Simulation summary

| compound | space group | system | theory | remark | result |
|---|---|---|---|---|---|
| TiSi/Si(110), with Be segregated at the interface | - | - | r2SCAN | - | energy per unit interface area 1.34 J m⁻² |
| Ba2Ta6O15(TeO3)2 | C2/m | holes | r2SCAN with spin–orbit coupling | - | max. power factor/τ (T = 300 K) 12 ×10¹⁰ W/(m K² s); max. power factor/τ (T = 600 K) 19 ×10¹⁰ W/(m K² s); max. power factor/τ (T = 900 K) 20 ×10¹⁰ W/(m K² s) |
| (1 0 0)-oriented Pd2Pt4V surface | C2/m | slab thickness = 8.6 Å | SevenNet-0 (machine-learned potential) | - | surface energy 1.63 J m⁻² |
| InLuI6 | C2 | - | r2SCAN+rVV10 | - | energy above hull (E_hull) 12 meV per atom; energy of cohesion 3.06 eV/atom; density ρ 5.43 g/cm3; E_form (SOC) -1.051 eV/atom |
| glassy Si40Te39Ge21 | - | - | r2SCAN+rVV10 | a learned potential made the glass | harmonic vibrational heat capacity per unit mass at 100 K 0.192 J/(g K); harmonic vibrational heat capacity per unit mass at 150 K 0.239 J/(g K); harmonic vibrational heat capacity per unit mass at 200 K 0.267 J/(g K); harmonic vibrational heat capacity per unit mass at 250 K 0.285 J/(g K); harmonic vibrational heat capacity per unit mass at 300 K 0.296 J/(g K); harmonic vibrational heat capacity per unit mass at 400 K 0.308 J/(g K) |
| Sn3CaBa3 | Cmcm | - | r2SCAN | - | g(EF) 0.12 per eV per atom |
| Nb4RuPt3 | Pmmm | - | r2SCAN | - | mean Bader atomic volume of niobium 13.3 Å3; mean Bader atomic volume of ruthenium 17.0 Å3; mean Bader atomic volume of platinum 19.4 Å3 |
| (0 0 1)-oriented Pt2Ca5 surface | C2/c | half a layer of Ca termination above Ca and CaPt | r2SCAN | - | Δz of surface Ca (positive away from the slab center) -0.24 Å |
| Co3Zn4 | R-3m | - | PBEsol | doubtful: the cells may differ in a second way, such as a distortion that only some of them made, so their differences needn't come from the stated change | bulk modulus B0 147 GPa |
| Bi2OSe2 | P4/nmm | - | vdW-DF3-opt2 | - | E_form -0.70 eV/atom |
| GaNaSe2 | I4/mcm | - | r2SCAN+rVV10 | - | E_form -1.00 eV/atom |
| Bi2CaO4 | C2/c | Bi(i) | r2SCAN with HSE06 band edges | - | ε(+3/+2) − Ev 2.02 eV; Ec − ε(+3/+2) 1.65 eV; ε(-1/-3) − Ev 3.16 eV; Ec − ε(-1/-3) 0.51 eV |
| BiGeTeO6 | P-31c | - | r2SCAN | - | elastic modulus c11 262 GPa; elastic modulus c12 141 GPa; elastic modulus c13 98.3 GPa; elastic modulus c33 165 GPa; elastic modulus c44 69.1 GPa; elastic modulus c15 20.6 GPa |
| Mg15Si | P-6m2 | - | r2SCAN | - | interband ε2 averaged over 800–2500 nm 80 |
| In3AlN4 | Pm | - | MACE-MPA-0 (machine-learned potential) | - | volume 14.6 A^3/atom |
| DyNaS2 | R-3m | - | r2SCAN | without LO-TO splitting | maximum zone-center phonon frequency (no LO-TO splitting) 281 cm^-1 |
| CuPd6Sc | P4/mmm | - | r2SCAN | - | bulk modulus B0 167 GPa |
| glassy Al40O60 | - | Mn(Al) | HSE06 | this method missed its lab check; a learned potential made the glass | standard deviation of the vertical +1 → 0 trap level above the valence band edge, taken over sites 0.22 eV; standard deviation of the vertical 0 → -1 trap level above the valence band edge, taken over sites 0.58 eV; standard deviation of the vertical -1 → 0 trap level above the valence band edge, taken over sites 0.73 eV |
| SrTeS3 | Pnma | - | r2SCAN+rVV10 shifted to the HSE06 gap | - | static refractive index n(0) 2.55; ε_inf 6.51; real part of the complex refractive index at 589 nm 2.78; optical birefringence (λ → ∞) 0.186; Δn at 589 nm 0.251; absorption threshold for vertical transitions at α = 1 μm⁻¹ 2.99 eV |
| Tl2GeSe3 | P-1 | - | r2SCAN | - | volume 30.5 A^3/atom |
| Al4AsP3 | P-43m | - | HSE06 | - | net magnetization 0.00 Bohr magnetons per atom |
| PbHf4GeAs6 | I-42m | - | PET-OMat-S (machine-learned potential) | without LO-TO splitting | maximum zone-center phonon frequency (no LO-TO splitting) 242 cm^-1 |
| CrMg30CuO32 | P4/mmm | - | r2SCAN+U | - | m(Cu) -0.03 μ_B; m(Cr) 2.45 μ_B |
| Sn6V6Zr | P6/mmm | - | r2SCAN | - | net magnetization 0.06 Bohr magnetons per atom |
| CuPd2Ba4 | Cm | - | r2SCAN | - | Ba-5d N(EF) per eV per Ba atom 0.59; Pd-4d N(EF) per eV per Pd atom 0.072; Cu-3d N(EF) per eV per Cu atom 0.029 |
| TaZr2MnO8 | C2/m | - | r2SCAN with spin–orbit coupling | - | orbital contribution to the Mn magnetic moment with spins oriented along [1 0 −0.82] -0.025 μ_B |
| SnFeMgF6 | C2 | - | r2SCAN+U | - | volume 14.2 A^3/atom |
| In2SbAsS6Se2 | P1 | - | HSE06 | - | calculated band gap Eg 2.82 eV |
| ordered Mg0.5Hg0.5S | P3m1 | V(S), Wyck. 1a, frac. coords. 0 0 0.63 | DD-RSH-CAM | - | ε(+2/0) − Ev 1.42 eV; Ec − ε(+2/0) 0.88 eV |
| RhIrP | Pnma | (100) surface | r2SCAN | - | electron work function 5.02 eV |
| aragonite CaCO3 | Pnma | Li(i), at the chemical potential limit most favorable to the defect | r2SCAN with HSE06 band edges | - | E_form at the VBM (q = +1) -2.31 eV |
| AlLiNiSc | F-43m | - | PBEsol | - | calculated band gap Eg 0.00 eV |